compound  symmetry  system  method  result
Ba9Sr2Ca  P4/mmm  -  r2SCAN  energy above the ground-state hull 13 meV atom⁻¹; crystal binding energy relative to isolated atoms 2.01 eV per atom; electronic DOS g(EF) 0.85 per eV per atom; bare Sommerfeld coefficient 24.1 mJ/(mol K²); crystal density 3.17 g/cm3
Sc2PdAl6  P-3m1, No. 164  -  r2SCAN  energy above the ground-state hull 94 meV atom⁻¹; crystal binding energy relative to isolated atoms 4.26 eV per atom; electronic DOS g(EF) 0.46 per eV per atom; bare Sommerfeld coefficient 9.72 mJ/(mol K²); crystal density 3.76 g/cm3
ScTiRe4  F-43m  -  PBEsol+DMFT  γ 15.294 mJ/(mol K²)
Ba2Sr2Ga3  C2/m, No. 12  -  r2SCAN  energy above the ground-state hull 96 meV atom⁻¹; crystal binding energy relative to isolated atoms 2.65 eV per atom; electronic DOS g(EF) 0.69 per eV per atom; bare Sommerfeld coefficient 11.34 mJ/(mol K²); crystal density 4.27 g/cm3
La2RhPd3In2  P3m1, No. 156  -  r2SCAN  energy above the ground-state hull 12 meV atom⁻¹; crystal binding energy relative to isolated atoms 4.61 eV per atom; electronic DOS g(EF) 0.49 per eV per atom; bare Sommerfeld coefficient 9.20 mJ/(mol K²); crystal density 8.83 g/cm3
Ir3Co  I4/mmm, No. 139  (100) face, slab thickness = 7.5 Å  PBEsol+DMFT  γ 45.96 mJ/(mol K²)
Sr2Ag3Zn2  C2/m, No. 12  -  r2SCAN  energy above the ground-state hull 58 meV atom⁻¹; crystal binding energy relative to isolated atoms 2.38 eV per atom; electronic DOS g(EF) 0.48 per eV per atom; bare Sommerfeld coefficient 7.91 mJ/(mol K²); crystal density 6.32 g/cm3
HfGeSe  P4/nmm, No. 129  -  r2SCAN  Cv(50 K) 20.1 J/(mol K); Cv(100 K) 49.2 J/(mol K); Cv(200 K) 66.9 J/(mol K); Cv(298 K) 71.1 J/(mol K); Cv(600 K) 73.8 J/(mol K); Cv(1000 K) 74.4 J/(mol K)
La2MgPt3Si4  P-4m2, No. 115  -  r2SCAN  energy above the ground-state hull 1 meV atom⁻¹; crystal binding energy relative to isolated atoms 5.60 eV per atom; electronic DOS g(EF) 0.33 per eV per atom; bare Sommerfeld coefficient 7.7 mJ/(mol K²); crystal density 8.82 g/cm3; ΔEf with SOC -1.063 eV per atom
skutterudite LaRu4As12  -  -  r2SCAN  Cv(50 K) 88 J/(mol K); Cv(100 K) 243 J/(mol K); Cv(200 K) 364 J/(mol K); Cv(298 K) 394 J/(mol K); Cv(600 K) 416 J/(mol K); Cv(1000 K) 422 J/(mol K)
Ni3RhSi8  Pm-3m, No. 221  -  r2SCAN  orientation-averaged linear thermal expansion coefficient αL(300 K) 8.790 ×10⁻⁶ K⁻¹; mode-averaged Grüneisen parameter at T = 300 K 1.701; constant-pressure heat capacity at 300 K 260.2 J/(mol K); entropy at 298.15 K 252.6 J/(mol K)
YCo2B2  I4/mmm, No. 139  constrained to the YCo2P2 lattice  PBEsol+DMFT  γ 10.500 mJ/(mol K²)